Simulation summary

According to r2SCAN, V6C3N (R3) has a cell volume V (hexagonal axes) of 301.6 Å³ and a number of formula units Z of 3.